Calculated properties

We ran r2SCAN on BaYNi2P2 (barium yttrium nickel phosphide) (No. 164) and found that its 5d-projected local density of states at the Fermi level per eV per barium atom is 0.21, its 4d-projected local density of states at the Fermi level per eV per yttrium atom is 0.27, its 3d-projected local density of states at the Fermi level per eV per nickel atom is 0.40 and its 3p-projected local density of states at the Fermi level per eV per phosphorus atom is 0.23.